Calculated properties

Crystal  Space group  Theory  Result
AgSbS2  R-3m, no. 166  DFT (PBEsol)  cell volume V (hexagonal axes) 243.4 Å³; number of atoms in the cell 12
Mn3FeCo4  P4/mmm  r2SCAN meta-GGA  volume of the conventional unit cell (Z = 1) 91.84 Å³
Ag2HgGeSe3Te  Cm, no. 8  SG4  volume of the conventional unit cell (16 atoms) 429.4 Å³
Tl12GeO4(TeO3)4  I-43m, no. 217  HSE06 hybrid DFT  cell volume 1474 Å³; number of formula units Z 2; volume per atom 22.33 Å³
Li2CdSiS2Se2  C2  PET-MAD-S 1.6 (machine-learned potential)  volume of the conventional unit cell 353.3 Å³; number of atoms in the cell 16; volume per atom 22.08 Å³
Li3Mn3AgO6  P1  PBE+U  cell volume 303.7 Å³; number of formula units Z 2; volume per atom 11.68 Å³
KNa2TlBr3Cl  Pm  HSE03  cell volume (Z = 1) 248.2 Å³
ordered Hf0.5Zr0.5O2  I4_1/a, no. 88  DFT (PBEsol)  unit-cell volume (24 atoms) 263.2 Å³
rock salt CaSe  Fm-3m, no. 225  DFT (PBEsol)  volume of the unit cell 202.9 Å³; number of formula units Z 4
SrIBr  Pnma  DFT (PBEsol)  volume of the unit cell 385.5 Å³; number of atoms in the cell 12
ScHfCo2  Fm-3m  PET-OMat-S (machine-learned potential)  unit cell volume (16 atoms) 248.0 Å³
K3Eu(PO4)2  P2_1/m, no. 11  r2SCAN meta-GGA  volume of the unit cell 397.0 Å³; number of formula units Z 2; volume per atom 14.18 Å³
CsCl-type FeAl  -  DFT (PBEsol)  unit cell volume (Z = 1) 23.05 Å³
BePb2SSe2  P-3m1, no. 164  r2SCAN meta-GGA  unit cell volume (Z = 1) 139.5 Å³
intermetallic TiTa6W5  Immm, no. 71  r2SCAN meta-GGA  cell volume V (24 atoms) 405.6 Å³
sodium copper aluminum sulfide (NaCuAl2S4)  Pc, no. 7  r2SCAN meta-GGA  cell volume V 329.1 Å³; number of formula units Z 2
KGd11BiCu3O24  P1, no. 1  HSE06 hybrid DFT  volume of the unit cell 556.4 Å³; number of formula units Z 1
zinc beryllium sulfide (ZnBe13S15)  P3m1, no. 156  r2SCAN meta-GGA  unit cell volume (29 atoms) 431.2 Å³
Zn3PbSn2P6  Fdd2  r²SCAN+rVV10  volume of the conventional unit cell (Z = 8) 2184 Å³
Hf2TiSiO8  Cmm2  DFT (PBEsol)  conventional cell volume (24 atoms) 255.8 Å³
scandium copper indium oxide (ScCu2InO4)  P-3m1, no. 164  SevenNet-l3i5 (machine-learned potential)  cell volume 108.9 Å³; number of atoms in the cell 8
magnesium ruthenium boride (MgRu2B2)  P4/mbm, no. 127  HSE06 hybrid DFT  conventional cell volume 104.5 Å³; number of formula units Z 2
ruthenium selenide (RuSe2)  C2/m, no. 12  r²SCAN+rVV10  conventional cell volume (Z = 4) 247.2 Å³
niobium platinum silicide (NbPtSi)  P4/nmm, no. 129  MACE-MPA-0 (machine-learned potential)  volume of the unit cell (6 atoms) 93.76 Å³
NiAlGe  F-43m  optPBE-vdW  cell volume V (12 atoms) 182.3 Å³
intermetallic VNi2Be  Fm-3m, no. 225  r2SCAN meta-GGA  unit cell volume (Z = 4) 169.0 Å³
intermetallic KLiCo2Ga5  I4/mcm, no. 140  DFT (PBEsol)  volume of the unit cell 640.1 Å³; number of formula units Z 4
intermetallic ZrTi2Al  Amm2, no. 38  r2SCAN meta-GGA  volume of the conventional unit cell (16 atoms) 291.4 Å³
intermetallic Re3CuZn4  Im-3m, no. 229  DFT (PBE)  volume of the conventional unit cell 223.4 Å³; number of atoms in the cell 16
Hf2GeSiO8  Cmm2, no. 35  PET-OMat-S (machine-learned potential)  cell volume 257.5 Å³; number of formula units Z 2
BaSm2PtO5  P4/mbm  r2SCAN meta-GGA  volume of the conventional unit cell 264.2 Å³; number of formula units Z 2
Al6PAs5  P3m1  GFN1-xTB (tight binding)  volume of the unit cell (Z = 1) 259.0 Å³